First-principles data

Crystal  Symmetry  Theory  Enthalpy of formation [eV atom⁻¹]
BaVO2(PO4)  P21/c  r2SCAN meta-GGA  -2.83